{"formula": "CoPdNi₄", "sg": "F4̄3m, No. 216", "xc": "mBEEF", "remark": "doubtful; another spin order may be lower", "net magnetic moment [μB per formula unit]": 5.03}
{"formula": "LiScNiGe", "sg": "F4̄3m, No. 216", "xc": "r2SCAN+rVV10", "net magnetic moment [μB per formula unit]": 0.00}
{"formula": "V2Sn2S5Se3", "sg": "Pm", "xc": "r2SCAN+D3(BJ)", "remark": "another spin order may be lower", "net magnetic moment [μB per formula unit]": 1.80}
{"formula": "Na₂LiRu₂P₂", "sg": "I4/mmm, No. 139", "xc": "DFT-r2SCAN", "net magnetic moment [μB per formula unit]": 0.00}